P4/nmm LaOCl (001)/Fm3̄m Ni (110) interface; r²SCAN+rVV10 (remark: this method missed its lab check); ion-clamped dielectric constant of the film perpendicular to its plane: 3.95
La3Cu2Zn (space group P4/mmm), (110) surface, 10.3 Å film; DFT (r2SCAN); DOS near E_F (about ±0.2 eV): 0.964 states/eV per atom
tetragonal HfZrCu₂Sn₄ (space group P4mm, No. 99); optB88-vdW; calculated energy band gap: 0.00 eV
tetragonal RbCd₄P₂As (space group P4/mmm, No. 123); PET-OMat-S (machine-learned potential); Hill-averaged shear modulus G_H: 8.71 GPa; aggregate Young's modulus Y (VRH): 23.43 GPa; elastic stiffness coefficient c11: 64.49 GPa; elastic stiffness coefficient c12: 15.51 GPa; elastic stiffness coefficient c13: 11.84 GPa; elastic stiffness coefficient c33: 32.24 GPa
tetragonal YRu₄Si₆ (space group I4̄2m, No. 121), [110] axis strained uniaxially by -4.5%; DFT (r2SCAN); unit cell dimension a: 6.234 angstrom; unit-cell edge length c: 8.957 angstrom; ρ: 6.325 g/cm³; mean nearest-neighbour distance: 2.372 angstrom; minimum distance from Y to its nearest neighbors: 2.937 angstrom; largest Y–ligand distance in the first coordination shell: 3.423 angstrom
orthorhombic ZrTaAs (space group Pnma, No. 62); DFT (r2SCAN); C44: 113 GPa; C55: 80.2 GPa; C66: 137 GPa
tetragonal YMn₄Al₈(100) surface (space group I4/mmm, No. 139), top layer YAl₄, then Al; DFT (r2SCAN); work function: 4.20 eV
monoclinic TlOs(SO₄)₂ (space group C2/m, No. 12); DFT (r2SCAN); Tl-site V_zz: -6.52 ×10²¹ V/m²; EFG asymmetry (Tl): 0.53; S-site V_zz: -2.86 ×10²¹ V/m²; S quadrupolar coupling constant C_Q (absolute value): 4.81 MHz; highest-frequency S NQR line: 2.41 MHz